{"compound": "La2OSe2", "space_group": "P2_1/c", "system": "T/K = 600", "method": "DFT (r2SCAN)", "wavenumber below which modes carry 50% of the heat in a polycrystal with 100 nm grains [1/cm]": 44, "wavenumber below which modes carry 90% of the heat in a polycrystal with 100 nm grains [1/cm]": 124}
{"compound": "Sr2YbAsCl3", "space_group": "P4/mmm", "method": "hybrid DFT (HSE06)", "theoretical band gap [eV]": 2.1}
{"compound": "C9H7As3", "space_group": "P-1", "method": "rVV10", "theoretical minimum direct band gap [eV]": 0.736}
{"compound": "delta-Al3Ni2", "space_group": "P-3m1", "system": "-2% uniaxial strain along [11-20]", "method": "MACE-MPA-0 (machine-learned potential)", "cell volume per atom [A^3/atom]": 14}
{"compound": "Mg4SnSe6", "space_group": "Cc", "system": "Se-on-Sn antisite defect", "method": "r2SCAN+rVV10 with HSE06 band edges", "ε(0/2+) − E_v [eV]": 1.14, "E_c − ε(0/2+) [eV]": 1.54, "ε(-/0) − E_v [eV]": 1.94, "E_c − ε(-/0) [eV]": 0.74, "ε(2-/-) − E_v [eV]": 1.96, "E_c − ε(2-/-) [eV]": 0.72}
{"compound": "SrAu2ZnAl", "space_group": "I-4m2", "method": "DFT (r2SCAN)", "electron occupation of the 5d subshell per gold atom": 9.7, "occupied Au 5d band center relative to the Fermi level [eV]": -5.14, "electron occupation of the 3d subshell per zinc atom": 10, "occupied Zn 3d band center relative to the Fermi level [eV]": -7.59, "electron occupation of the 3p subshell per aluminum atom": 2.7, "occupied Al 3p band center relative to the Fermi level [eV]": -3.18}
{"compound": "NaNdSe2", "space_group": "R-3m", "system": "T/K = 300", "method": "r2SCAN+rVV10", "frequency at which the normalised accumulated lattice thermal conductivity reaches 50% [1/cm]": 66, "frequency at which the normalised accumulated lattice thermal conductivity reaches 90% [1/cm]": 133}
{"compound": "K3NaTa4O12", "space_group": "Im-3m", "method": "DFT (r2SCAN)", "r2SCAN high-frequency relative permittivity": 4.85}
{"compound": "PrFe2GeC", "space_group": "Cmcm", "method": "DFT (r2SCAN)", "remark": "4f moments left out", "maximum magnetic moment on an individual atom [μ_B]": 2.25, "magnetic polarization J [T]": 0.00, "unsigned degree of spin polarisation at E_F [%]": 0.00, "energy of the lowest non-ferromagnetic order relative to the ferromagnetic state [meV per magnetic atom]": -172}
{"compound": "Zn5SeS4", "space_group": "I-4m2", "method": "hybrid DFT (HSE06)", "theoretical smallest valence-to-conduction band separation at the same k-point [eV]": 3.11}
{"compound": "UCu4Au", "space_group": "F-43m", "method": "DFT (r2SCAN)", "theoretical energy gap including spin-orbit interaction [eV]": 0.00, "measured": "band gap = 0 eV (AuBe5 type, a metal, no gap)"}
{"compound": "AgSb(PO4)2", "space_group": "P-3", "method": "DFT (r2SCAN)", "EFG V_zz (P) [×10²¹ V/m²]": -5.78, "quadrupole asymmetry parameter for phosphorus": 0.00}
{"compound": "D019 Mg3Y", "space_group": "P6_3/mmc", "method": "hybrid DFT (HSE06)", "average DOS within approximately ±0.2 eV of the Fermi level [states/eV per atom]": 0.712}
{"compound": "YGa3", "space_group": "R-3m", "method": "DFT (r2SCAN)", "plasma energy ħω_p [eV]": 4.12, "RMS Fermi velocity [×10⁵ m/s]": 6.48, "ρ·λ [×10⁻¹⁶ Ω m²]": 20.2, "lowest Drude plasma frequency [eV]": 3.55, "maximum plasma frequency [eV]": 5.08, "ρ_0λ along the best axis [×10⁻¹⁶ Ω m²]": 14.2}
{"compound": "Sc4NiRh2Ag", "space_group": "R-3m", "method": "DFT (r2SCAN)", "closest Sc–Ni contact distance [angstrom]": 2.71, "closest Sc–Rh contact distance [angstrom]": 2.72, "closest Sc–Ag contact distance [angstrom]": 2.85}
{"compound": "K6Si2O7", "space_group": "P2_1/c", "system": "substitutional C on the O site, site 2a: 0 0 0", "method": "DD-RSH-CAM", "ε(+/2+) − E_v [eV]": 2.35, "E_c − ε(+/2+) [eV]": 5.59, "ε(0/+) − E_v [eV]": 3.53, "E_c − ε(0/+) [eV]": 4.41, "ε(-/0) − E_v [eV]": 5.71, "E_c − ε(-/0) [eV]": 2.22}
{"compound": "tetragonal dicopper sulfide", "method": "r2SCAN + spin-orbit coupling", "remark": "The undoped crystal's own electrons and holes change the coefficient by 10 μV/K or more up to 10¹⁹ per cm³ at 900 K, and the second set's often at heavier doping and lower temperature too. Those values, of which some even have their sign reversed, hang on the gap, and on giving electrons and holes the same relaxation time. r2SCAN usually makes a gap too narrow", "ratio of electrical conductivity to relaxation time at 600 K without doping [×10¹⁸ per Ω m s]": 0.0019, "ratio of electrical conductivity to relaxation time at 900 K without doping [×10¹⁸ per Ω m s]": 0.059}
{"compound": "orthorhombic beryllium silicon nitride", "space_group": "Pna2_1", "method": "SCAN", "formation enthalpy [eV per atom]": -1.4}
{"compound": "Ba5SrPd4", "space_group": "C2/m", "method": "DFT (r2SCAN)", "ρλ along the worst axis [×10⁻¹⁶ Ω m²]": 49.7, "transport spin polarization [%]": 12}
{"compound": "BaZn2O3", "space_group": "Immm", "system": "Li on Zn's site, in the growth that favours it most", "method": "r2SCAN with HSE06 band edges", "remark": "further charges may be stable", "formation energy with the Fermi level at midgap [eV]": -0.26}
{"compound": "C16H26N2O7", "space_group": "P1", "method": "r2SCAN+rVV10", "cell volume per atom [A^3/atom]": 8}
{"compound": "Al2SbAs", "space_group": "P-4m2", "system": "substitutional Mn on the Al site", "method": "hybrid DFT (HSE06)", "remark": "further charges may be stable", "free-to-bound emission linewidth at 300 K (electron capture in charge state 0) [eV]": 0.24}
{"compound": "Sr2BiAlSe5", "space_group": "Cmc21", "method": "r2SCAN+rVV10", "formation enthalpy [eV per atom]": -1.5}
{"compound": "Am(SO4)(OH)", "space_group": "P2_1/c", "method": "DFT (r2SCAN)", "hull distance [meV per atom]": 0.0, "cohesive energy per atom [eV per atom]": 4.80, "crystallographic density D_x [g/cm^3]": 6.43, "formation energy per atom including spin-orbit coupling [eV per atom]": -2.091}